crystal & symmetry & theory & volume of the conventional unit cell (22 atoms) [Å³] \\
\hline
La2SnI8 & C2/m & r2SCAN+rVV10 & 897.8 \\